DFT results

crystal  space group  case  theory  remark  result
Ca3V2O8 (100) [C2/m]/SrSb2O6 (10-11) [P-31m]  -  -  r2SCAN+rVV10  -  work of separation 1.32 J/m²; shortest distance across 1.96 Å; interface dipole -0.30 eV
tetragonal Nb2La2O5Se2  I4/mmm, no. 139  -  r2SCAN meta-GGA  -  elastic constant (C11) 244 GPa; elastic constant (C12) 99.4 GPa; elastic constant (C13) 60.3 GPa; elastic constant (C33) 132 GPa; elastic constant (C44) 32.4 GPa; elastic constant (C66) 81.2 GPa
monoclinic Sm2SCl4  C2/c, no. 15  -  r2SCAN meta-GGA  -  hole mass (along c) 2.2 m_e; hole mass (along b) 3.2 m_e; hole mass (normal to the bc plane) 7.1 m_e
YMo2Ga2  I4/mmm  -  r2SCAN meta-GGA  -  nearest neighbours (Ga–Ga) 2.46 Å; nearest neighbours (Mo–Ga) 2.64 Å; nearest neighbours (Y–Ga) 3.00 Å
Ca2SnO4  Imma  Ca vacancy, site 4e at 0 0.25 0.61  r2SCAN with HSE06 band edges  -  unpaired electrons (charge +4) 0.00; unpaired electrons (charge +2) 0.00; unpaired electrons (charge +1) 1; unpaired electrons (charge 0) 0.00; unpaired electrons (charge -1) 1; unpaired electrons (charge -2) 0.00
rhombohedral Pt-Rh compound PtRh  R-3m, no. 166  -  DFT (PBEsol)  -  elastic Debye temperature 368.1 K
monoclinic Ge3Se2S  C2/m, no. 12  -  r2SCAN+SOC  The undoped crystal's own electrons and holes change the coefficient by 10 μV/K or more up to 10¹⁸ per cm³ at 300 K, up to 10¹⁹ at 600 K and up to 10¹⁹ at 900 K, and the second set's often at heavier doping and lower temperature too. Those values hang on the overlap, and on giving electrons and holes the same relaxation time. r2SCAN can close a real gap. HSE06 gives these bands a gap of 0.15 eV  undoped conductivity over relaxation time (300 K) 0.84 ×10¹⁸ per Ω m s; undoped conductivity over relaxation time (600 K) 3.1 ×10¹⁸ per Ω m s; undoped conductivity over relaxation time (900 K) 6.8 ×10¹⁸ per Ω m s
cubic Sc4AsSe3  Pm-3m, no. 221  -  r2SCAN meta-GGA  -  spread of the superconducting gap over the Fermi surface in r2SCAN 78 %; coherence length without defects in r2SCAN 378 nm; London penetration depth without defects in r2SCAN 47 nm; product of λ and the phonons' mean square energy in r2SCAN 184 meV²; logarithmic mean energy of the phonons that couple in r2SCAN 17.1 meV